Calculations on Cr6Ga2GeCN2 (Cmcm) (element: Cr) with r2SCAN, initial state alone yield an average Cr 2p3/2 binding energy in the initial-state approximation of 573.66 eV and a largest initial-state Cr 2p3/2 core-level shift between any two sites of 0.37 eV.